Computed values

Calculations on monoclinic Sn$_2$SiGeN$_4$ (Cm) with PBEsol yield a unit cell volume of 210.4 Å³ and a number of formula units Z of 2.

With r2SCAN+U, we obtain for tetragonal MgAlCrO$_4$ (P4$_1$22) a unit cell volume (28 atoms) of 277.2 Å³.